Computed values

Task: estimate the r²SCAN+rVV10 result for RbNCl [P21/c, no. 14].
Answer: absolute value of the nuclear quadrupole coupling constant of nitrogen 5.57 MHz, highest N NQR frequency 4.22 MHz, electric field gradient V_zz at Cl -0.26 ×10²¹ V/m², EFG asymmetry parameter η at the Cl site 0.57, absolute value of the nuclear quadrupole coupling constant of chlorine 0.518 MHz and highest Cl NQR frequency 0.273 MHz

Task: estimate the DFT (r2SCAN) result for MgCaBaF6 [P-31c, no. 163].
Answer: absolute value of the nuclear quadrupole coupling constant of calcium 2.50 MHz, highest Ca NQR frequency 0.536 MHz, electric field gradient V_zz at Mg 0.094 ×10²¹ V/m², EFG asymmetry parameter η at the Mg site 0.00, absolute value of the nuclear quadrupole coupling constant of magnesium 0.451 MHz and highest Mg NQR frequency 0.135 MHz

Task: estimate the DFT (r2SCAN) result for GaCa2Ge [Amm2, no. 38].
Answer: absolute value of the nuclear quadrupole coupling constant of germanium 18.3 MHz and highest Ge NQR frequency 2.83 MHz

Q: What does r²SCAN+U give for Mn3Na2Cl8 [R-3m, no. 166]?
A: The absolute value of the nuclear quadrupole coupling constant of manganese is 7.80 MHz and the highest Mn NQR frequency is 2.19 MHz.

Task: estimate the DFT (r2SCAN) result for TiCoIn [P-62m].
Answer: absolute value of the nuclear quadrupole coupling constant of indium 176 MHz and highest In NQR frequency 28.8 MHz

Q: What does r²SCAN+U give for Ti3Cr2Ca3O12 [Ia-3d, no. 230]?
A: The absolute value of the nuclear quadrupole coupling constant of chromium is 2.10 MHz, the highest Cr NQR frequency is 1.05 MHz, the electric field gradient V_zz at Ti is -4.88 ×10²¹ V/m², the EFG asymmetry parameter η at the Ti site is 0.00, the absolute value of the nuclear quadrupole coupling constant of titanium is 29.1 MHz and the highest Ti NQR frequency is 6.25 MHz.

Q: What does DFT (r2SCAN) give for KLiMgO2 [C2/m]?
A: The absolute value of the nuclear quadrupole coupling constant of lithium is 0.136 MHz, the highest Li NQR frequency is 0.070 MHz, the electric field gradient V_zz at Mg is 1.94 ×10²¹ V/m², the EFG asymmetry parameter η at the Mg site is 0.34, the absolute value of the nuclear quadrupole coupling constant of magnesium is 9.33 MHz and the highest Mg NQR frequency is 2.74 MHz.

Task: estimate the DFT (r2SCAN) result for CuPdSrSb2 [P4/nmm, no. 129].
Answer: absolute value of the nuclear quadrupole coupling constant of palladium 23.2 MHz, highest Pd NQR frequency 6.95 MHz, electric field gradient V_zz at Cu -0.88 ×10²¹ V/m², EFG asymmetry parameter η at the Cu site 0.00, absolute value of the nuclear quadrupole coupling constant of copper 4.66 MHz and highest Cu NQR frequency 2.33 MHz

Q: What does DFT (r2SCAN) give for Ti2NiB2 [P4/mbm]?
A: The absolute value of the nuclear quadrupole coupling constant of nickel is 24.7 MHz, the highest Ni NQR frequency is 12.4 MHz, the electric field gradient V_zz at B is -0.51 ×10²¹ V/m², the EFG asymmetry parameter η at the B site is 0.67, the absolute value of the nuclear quadrupole coupling constant of boron is 0.499 MHz and the highest B NQR frequency is 0.268 MHz.

Task: estimate the r²SCAN+U result for MnAs2O6 [P-31m, no. 162].
Answer: absolute value of the nuclear quadrupole coupling constant of arsenic 13.9 MHz, highest As NQR frequency 6.96 MHz, electric field gradient V_zz at O -12.6 ×10²¹ V/m², EFG asymmetry parameter η at the O site 0.61, absolute value of the nuclear quadrupole coupling constant of oxygen 7.78 MHz and highest O NQR frequency 2.20 MHz

Q: What does DFT (r2SCAN) give for IrScCaO6 [P-31c, no. 163]?
A: The absolute value of the nuclear quadrupole coupling constant of scandium is 8.10 MHz, the highest Sc NQR frequency is 1.74 MHz, the electric field gradient V_zz at O is 5.86 ×10²¹ V/m², the EFG asymmetry parameter η at the O site is 0.57, the absolute value of the nuclear quadrupole coupling constant of oxygen is 3.62 MHz and the highest O NQR frequency is 1.03 MHz.

Task: estimate the DFT (r2SCAN) result for Re3BiO12 [R3c, no. 161].
Answer: absolute value of the nuclear quadrupole coupling constant of rhenium 481 MHz and highest Re NQR frequency 136 MHz

Q: What does DFT (r2SCAN) give for NiSbP [P21/c, no. 14]?
A: The absolute value of the nuclear quadrupole coupling constant of antimony is 97.4 MHz, the highest Sb NQR frequency is 27.3 MHz, the electric field gradient V_zz at P is 3.67 ×10²¹ V/m² and the EFG asymmetry parameter η at the P site is 0.30.

Q: What does DFT (r2SCAN) give for Ru2MnMg [P4/mmm, no. 123]?
A: The absolute value of the nuclear quadrupole coupling constant of manganese is 3.44 MHz and the highest Mn NQR frequency is 1.03 MHz.

Task: estimate the DFT (r2SCAN) result for Sc6Ge2SbTe3 [C2/m, no. 12].
Answer: absolute value of the nuclear quadrupole coupling constant of antimony 15.3 MHz and highest Sb NQR frequency 4.51 MHz

Task: estimate the r²SCAN+rVV10 result for H2SO4 [C2/c, no. 15].
Answer: absolute value of the nuclear quadrupole coupling constant of sulfur 9.06 MHz and highest S NQR frequency 4.83 MHz